DFT results

At the r²SCAN level, Li7VN4 (space group P42/nmc) (at 600 K) shows a percentage ratio of third-order to harmonic forces under classical thermal sampling of 23, a 4ph percentage of the scattering rate of heat-carrying modes of 24 and a percentage of κ_lat carried by phonon coherences of 39.
At the r²SCAN level, Fe₂Pd₈Pt (space group C2/m) shows an iron 3d density of states at the Fermi energy per eV per iron atom of 0.54, a palladium 4d density of states at the Fermi energy per eV per palladium atom of 0.48 and a platinum 5d density of states at the Fermi energy per eV per platinum atom of 0.73.
At the r²SCAN level, Y₃Rh₉Si₂Sb₃ (space group P6̄2m) shows an Y 4d electron count per atom (filled states) of 2.0, an occupied Y 4d band center relative to the Fermi level of -3.14 eV, a Rh 4d electron count per atom (filled states) of 8.4, an occupied Rh 4d band center relative to the Fermi level of -2.99 eV, a Si 3p electron count per atom (filled states) of 2.7 and an occupied Si 3p band center relative to the Fermi level of -4.58 eV.
At the r²SCAN level, SrGa2Si2O8 (space group P21/c) shows a F_vib including zero-point energy at 50 K of 84 meV/atom, a F_vib including zero-point energy at 100 K of 82 meV/atom, a F_vib including zero-point energy at 200 K of 73 meV/atom, a F_vib including zero-point energy at 298 K of 58 meV/atom, a F_vib including zero-point energy at 600 K of -21 meV/atom and a F_vib including zero-point energy at 1000 K of -179 meV/atom.
At the GGA-PBEsol level, In₃Ga₄BSb₈ (space group P3m1) (-2.4% [112̄0] uniaxial strain) shows a total energy per atom referenced to zero strain of 3.986 meV/atom and a uniaxial stress (tension positive) of -1.681 GPa.
According to r²SCAN, α-P3N5 (space group C2/c) (at 600 K) has a κ_L along a of 6.5 W/m·K, a κ_L,b of 3.8 W/m·K and a κ_L,c of 5.7 W/m·K.
According to r²SCAN, Sr₆YAl(BO₃)₆ (space group R3̄) (absolute temperature 600 K) has a wavenumber below which vibrational modes carry 50% of the heat current of 57 1/cm and a wavenumber below which vibrational modes carry 90% of the heat current of 155 1/cm.
According to r2SCAN+rVV10, the TiSi₂ (010) (Fddd)/tetragonal CuAl₂ (110) interface has an ideal work of separation (W_sep) of 2.69 J m-2, a shortest film–substrate distance of 2.20 Å and a CPD of 0.14 eV.
According to MS0, Hf₃Te (space group Pm3̄m) has an average volume per atom of 20.8 A^3/atom.
At the r²SCAN level, Mg₄Ag₃In (space group P4/mmm) (remark: metallic, and in good metals electrons carry most of the heat) shows a PBEsol Wiedemann-Franz electronic thermal conductivity κ_el at 300 K of 99 W/m·K, a K/μ of 2.48, a longitudinal wave velocity of 4.09 km s⁻¹, a shear-wave speed c_s of 2.09 km s⁻¹, an average elastic wave velocity v_m of 2.34 km s⁻¹, a θ_D of 261 K and a minimum lattice thermal conductivity of 0.65 W/m·K.
According to HSE06+SOC, free carriers (electrons) in Hf₂TiPd₄As₄ (space group Pm) has a thermopower S with 1e+18 carriers/cm³ at 300 K of 2 μV/K, a thermopower S with 1e+19 carriers/cm³ at 300 K of 1 μV/K, a thermopower S with 1e+20 carriers/cm³ at 300 K of -6 μV/K and a thermopower S with 1e+21 carriers/cm³ at 300 K of -30 μV/K.
According to r²SCAN, MgRh₂Zn₂ (space group P4/mbm) has an electric field gradient V_zz at Zn of -1.44 ×10²¹ V/m², an EFG asymmetry parameter η at the Zn site of 0.67, a magnitude of the Zn quadrupole coupling constant of 4.25 MHz and a Zn NQR frequency ν_NQR (highest line) of 1.19 MHz.